Calculated properties

Ir₂La₅Zn₅ (C2/m, monoclinic); DFT (r2SCAN); elastic constant C11 70.3 GPa; elastic constant C12 54.4 GPa; elastic constant C13 44.8 GPa; elastic constant C22 67.1 GPa; elastic constant C23 45.2 GPa; elastic constant C33 80.8 GPa
Na₂O₆RhTe (R3, rhombohedral); r2SCAN shifted to the HSE06 gap; calculated E_onset − Eg 0.00 eV; direct absorption onset at α = 10 μm⁻¹ 2.11 eV; optical absorption coefficient for vertical transitions at a wavelength of 589 nm 9.2 per μm; ideal solar cell efficiency η (thickness L = 0.5 μm, direct absorption) 19.2 %
1T-PdSe₂; r2SCAN+rVV10; shear modulus of elasticity 27.4 GPa; E 71.9 GPa; Poisson's ratio 0.31; crystallographic density Dx 7.36 g/cm^3; hydrostatic bulk modulus 55.9 GPa; universal anisotropy index (5G_V/GR + KV/KR − 6) 2.0; vs experimental value: PdSe2 (distorted pyrite-type orthorhombic, Pbca): density = 6.77 g/cm³
Ba2MgSbAs (Cmc21); HSE06 + SOC; conductivity-to-relaxation-time ratio (undoped, a direction, 600 K) 3.6e-05 ×10¹⁸ per Ω m s; conductivity-to-relaxation-time ratio (undoped, a direction, 900 K) 0.0039 ×10¹⁸ per Ω m s; b-axis electrical conductivity per relaxation time σ/τ of the undoped material at 600 K 1.3e-05 ×10¹⁸ per Ω m s; b-axis electrical conductivity per relaxation time σ/τ of the undoped material at 900 K 0.0013 ×10¹⁸ per Ω m s; undoped electrical conductivity over relaxation time along the c axis at 600 K 1.3e-05 ×10¹⁸ per Ω m s; undoped electrical conductivity over relaxation time along the c axis at 900 K 0.0015 ×10¹⁸ per Ω m s
RhRuZr₆ (I4/mmm, tetragonal); DFT (r2SCAN); elastic constant C11 186 GPa; elastic constant C12 110 GPa; elastic constant C13 88.3 GPa; elastic constant C33 161 GPa; elastic constant C44 60.2 GPa; elastic constant C66 49.0 GPa
Bi₃LaO₁₆V₄ (C222, orthorhombic); DFT (r2SCAN); closest V–O contact distance 1.71 angstrom; closest Bi–O contact distance 2.37 angstrom; closest La–O contact distance 2.46 angstrom
SbSe₄Sr₃ (I4/mmm, tetragonal); r2SCAN+rVV10; plasma frequency ωp 4.17 eV; RMS Fermi velocity 13.3 ×10⁵ m/s; λ × ρ0 37.5 ×10⁻¹⁶ Ω m²; minimum unscreened plasma frequency 0.14 eV; largest principal plasma frequency 5.11 eV; resistivity–mean free path product along the best axis 25.0 ×10⁻¹⁶ Ω m²
HfNi₉Si₂ (P4/mmm, tetragonal); DFT (r2SCAN); ρλ product along the least favorable axis 27.5 ×10⁻¹⁶ Ω m²
LaPdAuIn (R3m); DFT (r2SCAN) (remark: metallic, and in good metals electrons carry most of the heat); carrier thermal conductivity at room temperature according to the Wiedemann–Franz law 21 W m⁻¹ K⁻¹; K/μ 3.09; longitudinal sound velocity 3.37 km/s; transverse speed of sound 1.60 km/s; mean sound velocity vm 1.80 km/s; ΘD 188 K; minimal lattice thermal conductivity (k_min) 0.45 W m⁻¹ K⁻¹
Sc₃Si₅ (Fdd2, orthorhombic); DFT (r2SCAN); critical temperature for superconductivity with Coulomb parameter μ* = 0.10 0.56 K; critical temperature for superconductivity with Coulomb parameter μ* = 0.16 0.00 K
FeGeS (P21/c); DFT (r2SCAN); Vzz(S) 6.45 ×10²¹ V/m²; electric field gradient asymmetry η at the sulfur nucleus 0.63; S NQCC (absolute value) 10.8 MHz; highest nuclear quadrupole resonance frequency of sulfur 5.76 MHz
CuHg₂InS₄ (Pmn2₁, orthorhombic); r2SCAN+rVV10; cell volume per atom 23.2 Å³ per atom
Cl₆IrNa (C2/c, monoclinic); hybrid DFT (HSE06); calculated band gap 1.04 eV
hexagonal Ti(0001) grown on SiO₂(100) [I4̄2d], fit 2; r2SCAN+rVV10; shortest film–substrate distance 2.01 angstrom
amorphous W64N36; DFT (r2SCAN) (remark: a learned potential made the glass); Kubo–Greenwood electrical resistivity at room temperature 239 μΩ cm
N₃Sr₂Ta (C2/c, monoclinic), free carriers (electrons); r2SCAN + SOC; maximum PF/τ at room temperature 13 ×10¹⁰ W/(m K² s); maximum PF/τ at 600 K 24 ×10¹⁰ W/(m K² s); maximum PF/τ at 900 K 32 ×10¹⁰ W/(m K² s)